DFT results

crystal	functional	remark	Schottky barrier height for electrons [eV]	Schottky barrier height for holes [eV]
ScAl₃ (110) deposited on ZnSe (110)	r2SCAN+rVV10 with HSE06 band edges	this method failed a lab check: a barrier's change between two metals on one substrate	0.86	1.48
Gd₃Si₅/SiGe (001) metal-semiconductor junction	r2SCAN with HSE06 band edges	4f levels left out	0.364	0.670